Computed values

According to RPBE+D3, the Bi$_{4}$S$_{3}$Te$_{3}$(010) surface (space group Cm) (8.4 Å thin film) (remark: doubtful: it includes the strain energy of another functional's geometry) has a γ$_{surf}$ of 0.48 J/m2.
According to r²SCAN, averaged at 300 K, InGa$_{5}$B$_{2}$O$_{12}$ (space group P2$_{1}$/m) has an average effective mass of holes of 5.01 m_e.
According to vdW-DF-C09, Mg$_{2}$SiO$_{4}$ (space group Fd$\bar{3}$m) has a theoretical bandgap of 4.76 eV. Experiment gives Mg2SiO4 (forsterite, Pnma) a band gap of 8.4 eV (single crystal).
At the HSE06 level, AuSnAs (space group Cc) shows a theoretical bandgap of 0.29 eV.
According to r²SCAN+rVV10, BaCaNI (space group R-3m) has a formation energy from the elements of -1.33 eV per atom.
At the HSE06 level, CsKNiAs$_{2}$ (space group Cmcm) shows a theoretical minimum vertical gap between the valence and conduction bands of 1.83 eV.
At the r2SCAN level, CuSe2 (space group Pa-3) shows a crystal density of 6.38 g/cm^3, an energy above the convex hull of competing phases of 6 meV atom⁻¹, an atomisation energy per atom of 3.11 eV per atom and a total density of states (TDOS) at E$_{F}$ of 0.57 per eV per atom.
At the PBE+D3(BJ) level, an isolated sheet of GaSe (180°-twisted bilayer, Se-on-Se stacking) shows an interlayer binding energy of the bilayer of 0.197 J/m2.
At the LDA level, B2 RhY shows a DOS within ~0.2 eV of E$_{F}$ of 0.525 states/eV per atom and an average v$_{F}$ of 4.840 10⁵ m/s.
At the r²SCAN+rVV10 level, Ag$_{2}$CdSiO$_{4}$ (space group Pna2$_{1}$) shows a formation energy from the elements of -1.51 eV per atom.
According to r2SCAN, Mn$_{3}$Rh (space group Cmcm) has a net spin moment of 1.06 μB/atom.
According to r2SCAN, La$_{2}$Pt$_{2}$In (space group P4/mbm) has a theoretical bandgap of 0.00 eV.